compound; symmetry; method; remark; result
Co9NiIr2; P-62m; HSE; doubtful: the run may have ended in a false, metastable or unconverged electronic or spin state; unit-cell volume (Z = 1) 148.0 Å³
NbNi7; Fm-3m; MS-PBEl; doubtful; "unit-cell volume 361.4 Å³; number of formula units Z 4"
RhCuAl2; P4/mmm; LDA; -; "unit-cell volume 50.99 Å³; number of atoms in the cell 4"
VPd2Ag; P4/mmm; PET-OMAD-S (machine-learned potential); -; unit-cell volume (Z = 1) 58.42 Å³
HfZrMoRh; P4mm; GGA-PBEsol; -; unit-cell volume (Z = 1) 69.61 Å³
PdVF7; P-1; r2SCAN+U; -; "unit-cell volume (Z = 1) 116.8 Å³; volume per atom 12.98 Å³"
Y3Cu2Au; P4/mmm; r2SCAN+SOC; -; unit-cell volume (Z = 1) 129.1 Å³
K2MgRuH6; P-3m1; r²SCAN; -; unit-cell volume (Z = 1) 148.5 Å³
ZnSiN2; R3m; rev-vdW-DF2; -; "unit-cell volume (hexagonal axes, 12 atoms) 127.5 Å³; volume per atom 10.63 Å³"
Al4Se3S; Cm; HSE06+D3(BJ); -; "unit-cell volume 368.6 Å³; number of formula units Z 2"
InTa3Si6N12; P-62m; r2SCAN+rVV10; -; "unit-cell volume 272.6 Å³; number of formula units Z 1"
NaAlTe2; I4/mcm; GGA-PBE; -; "unit-cell volume 483.9 Å³; number of atoms in the cell 16"
alpha-Ta2C; P-3m1; r²SCAN; -; "unit-cell volume 41.40 Å³; number of formula units Z 1; volume per atom 13.80 Å³"
NiPt; P-3m1; r²SCAN; -; unit-cell volume (12 atoms) 160.3 Å³
MoSeO6; Pmn2_1; rev-vdW-DF2; -; "unit-cell volume 230.6 Å³; number of atoms in the cell 16"
HfZrSiGeO8; P2; r²SCAN; -; "unit-cell volume 141.7 Å³; number of formula units Z 1"